Formula	Symmetry	System	Theory	Remark	Result
CuRuF7	Imma	-	DFT (r2SCAN)	-	bulk modulus 19 GPa
LaCuTe	P-6m2	constrained to the LaPdTe lattice	DFT (r2SCAN)	without LO-TO splitting	highest zone-center phonon frequency 156 cm⁻¹
Cs4GeCl6	R-3c	-	r2SCAN+rVV10	-	electron density of states mass 1.1 m_e; effective density of conduction states at 300 K 2.9e+19 per cm³; distance to the next conduction band 0.26 eV; hole mass 8.6 m_e; hole density of states mass 9.9 m_e; effective density of valence states at 300 K 7.8e+20 per cm³
Cd3BeS4	P-43m	V_S center	r2SCAN with HSE06 band edges	-	transition level above valence band (+2/0) 1.11 eV; transition level below conduction band (+2/0) 1.64 eV
Cs2Ni3PdTe4	C222	-	DFT (r2SCAN)	-	volume 27.5 Å³ per atom
Ca2AuN	Cmcm	-	HSE06 with spin–orbit coupling	-	undoped conductivity over relaxation time (c, 300 K) 40 ×10¹⁸ per Ω m s; undoped conductivity over relaxation time (c, 600 K) 50 ×10¹⁸ per Ω m s; undoped conductivity over relaxation time (c, 900 K) 58 ×10¹⁸ per Ω m s
Au4InSn2Sb	Pmm2	-	r2SCAN+D3(BJ)-ATM	-	volume 21.7 Å³ per atom
strontium pyrophosphate	C2/m	-	DFT (PBEsol)	-	lowest optical phonon at the zone centre (negative if imaginary) 52.60 cm⁻¹; mean electronic relative permittivity 2.733; long-wavelength refractive index (mean over directions) 1.653